KO3Cl phase II (R3m) was studied in DFT-PBEsol, where its conventional cell volume (hexagonal axes, 15 atoms) equals 247.6 Å³.

rhombohedral cadmium hafnate (CdHfO$_{3}$) (R$\bar{3}$) was studied in DFT-PBEsol, where its conventional cell volume (hexagonal axes) equals 390.0 Å³ and its number of formula units Z equals 6.

tetragonal Sc$_{2}$AlN$_{3}$ (scandium aluminum nitride) (I4/mmm) was studied in DFT (r2SCAN), where its conventional cell volume equals 126.6 Å³ and its number of atoms in the cell equals 12.

Within SCAN+rVV10, cubic YRhS (yttrium rhodium sulfide) (F$\bar{4}$3m) is found to have a conventional cell volume (12 atoms) of 230.1 Å³.

monoclinic Zn$_{3}$CdSn$_{2}$O$_{8}$ (zinc cadmium tin oxide) (Pm) was studied in MACE-MPA-0 (machine-learned potential), where its conventional cell volume equals 175.9 Å³ and its number of formula units Z equals 1.

Within BLYP, trigonal B$_{2}$NP (P3m1) is found to have a conventional cell volume (Z = 1) of 36.44 Å³.

Within DFT (r2SCAN), cubic Nb$_{6}$SnSb (niobium tin antimonide) (Pm$\bar{3}$) is found to have a conventional cell volume (8 atoms) of 148.3 Å³ and a volume per atom of 18.54 Å³.

orthorhombic In$_{3}$Zn$_{3}$Pt$_{2}$PdZr$_{3}$ (Imm2) was studied in DFT (r2SCAN), where its conventional cell volume (24 atoms) equals 428.7 Å³.

rhombohedral NaAgPb$_{2}$Br$_{6}$ (sodium silver lead bromide) (R3) was studied in r2SCAN+rVV10, where its conventional cell volume (hexagonal axes, 30 atoms) equals 954.0 Å³.

Within PET-OMat-S+D3(BJ) (machine-learned potential), monoclinic ordered MoSe$_{0.5}$S$_{1.5}$ (Cm) is found to have a conventional cell volume of 432.3 Å³ and a number of atoms in the cell of 24.

Within r2SCAN+rVV10, rhombohedral Rb$_{2}$HgHfI$_{6}$ (rubidium mercury hafnium iodide) (R$\bar{3}$) is found to have a conventional cell volume (hexagonal axes) of 1293 Å³ and a number of atoms in the cell of 30.

tetragonal Nb$_{4}$KO$_{4}$N (P4/mmm) was studied in DFT (r2SCAN), where its conventional cell volume equals 135.3 Å³ and its number of formula units Z equals 1.

Within r2SCAN+rVV10, monoclinic In$_{2}$Li$_{2}$SiSe$_{6}$ (Cc) is found to have a conventional cell volume (44 atoms) of 1108 Å³.

InCu3Ni2Sn2 (C2/m) was studied in DFT (r2SCAN), where its conventional cell volume equals 242.9 Å³ and its number of formula units Z equals 2.

Within DFT-PBEsol, cubic Zn-Sc-Ir-Pt compound ZnScIrPt (F$\bar{4}$3m) is found to have a conventional cell volume (Z = 4) of 240.3 Å³ and a volume per atom of 15.02 Å³.

tetragonal Mg$_{4}$FeO$_{5}$ (magnesium iron oxide) (I4/m) was studied in r2SCAN+U, where its conventional cell volume equals 190.0 Å³ and its number of atoms in the cell equals 20.

Within DFT-PBE, monoclinic AlScGaInO$_{6}$ (Cm) is found to have a conventional cell volume of 242.2 Å³ and a number of formula units Z of 2.

hexagonal Ba$_{4}$Ta$_{2}$O$_{9}$ (barium tantalum oxide) (P6$_{3}$/m) was studied in DFT-PBEsol, where its conventional cell volume equals 520.9 Å³ and its number of formula units Z equals 2.

Ti (Im-3m) was studied in DFT-PBEsol, where its conventional cell volume (2 atoms) equals 33.08 Å³.

Within DFT (r2SCAN), orthorhombic Cs-Pb-Sn-Bi compound Cs$_{2}$PbSnBi$_{2}$ (P2$_{1}$2$_{1}$2$_{1}$) is found to have a conventional cell volume of 1162 Å³, a number of formula units Z of 4 and a volume per atom of 48.43 Å³.

monoclinic ordered Ga$_{0.5}$Al$_{0.5}$Sb (Cm) was studied in MACE-MPA-0 (machine-learned potential), where its conventional cell volume equals 715.2 Å³ and its number of atoms in the cell equals 24.

Within DFT-PBE, Cs2LiInBr6 (I4/mmm) is found to have a conventional cell volume (Z = 2) of 681.0 Å³.

Within DFT (r2SCAN), trigonal Mn-Fe-Ga compound Mn$_{4}$FeGa$_{3}$ (P$\bar{3}$1m) is found to have a conventional cell volume of 226.6 Å³ and a number of formula units Z of 2.

Within DFT (r2SCAN), cubic NbFeCoSi (niobium iron cobalt silicide) (F$\bar{4}$3m) is found to have a conventional cell volume of 198.9 Å³ and a number of formula units Z of 4.

rhombohedral potassium metaborate (KBO$_{2}$) (R$\bar{3}$c) was studied in DFT-PBE, where its conventional cell volume (hexagonal axes) equals 1079 Å³ and its number of atoms in the cell equals 72.

Within DFT-PBEsol, MnSi (Pm-3m) is found to have a conventional cell volume of 21.21 Å³ and a number of formula units Z of 1.

Within BLYP, tetragonal V-Nb compound VNb$_{3}$ (P4/mmm) is found to have a conventional cell volume of 70.81 Å³ and a number of formula units Z of 1.

orthorhombic TlPbBr$_{3}$ (thallium lead bromide) (Cmcm) was studied in DFT-PBEsol, where its conventional cell volume equals 670.6 Å³, its number of formula units Z equals 4 and its volume per atom equals 33.53 Å³.

Within hybrid DFT (HSE06), rhombohedral ordered In$_{0.2}$Ga$_{0.8}$P$_{0.8}$Sb$_{0.2}$ (R3m) is found to have a conventional cell volume (hexagonal axes) of 690.8 Å³, a number of atoms in the cell of 30 and a volume per atom of 23.03 Å³.

orthorhombic Ca$_{3}$SiF$_{2}$ (Cmcm) was studied in PET-MAD-S 1.6 (machine-learned potential), where its conventional cell volume (24 atoms) equals 518.4 Å³.

BaTiOF₄ (Cc, #9) was studied in r2SCANh, where its conventional cell volume (28 atoms) equals 414.1 Å³.

Within AM05, InSn (Pm-3m) is found to have a conventional cell volume of 52.87 Å³ and a number of formula units Z of 1.